Simulation summary

formula & space group & case & functional & calculated band-gap energy [eV] \\
\hline
Zn4(P2S6)3 & C2/m & - & HSE06 & 2.77 \\
In$_5$AlGa$_2$PAs$_7$ & Pm & -4.5% (100) biaxial strain, out-of-plane dimension fixed & B3PW91 & 1.40 \\
Lu$_3$Sc$_2$Al$_3$O$_{12}$ & Ia-3d & - & G0W0 with spin-orbit coupling & 7.11 \\
Ca$_3$CuAl$_3$Si$_2$ & P-62m & - & r2SCAN & 0.00 \\